Compound & Space group & Theory & Energy of formation [eV/atom] \\
\hline
SnTa2F12 & P213 & r²SCAN & -3.28 \\
Ti2InGe & P4/mmm & vdW-DF2 & -0.09 \\
Sc2NiRh5B2 & P4/mbm, no. 127 & r²SCAN & -0.75 \\
Fr2PuO2Cl4 & C2/m & r²SCAN+U & -2.25 \\